| crystal | space group | theory | result |
|---|---|---|---|
| HfMn₆Ge₆ | P6/mmm, #191 | DFT-r2SCAN | unit cell volume (Z = 1) 182.5 Å³ |
| C₂H₄O₂SSe | Pc, #7 | HSE06+D3(BJ) | cell volume V (20 atoms) 230.4 Å³; volume per atom 11.52 Å³ |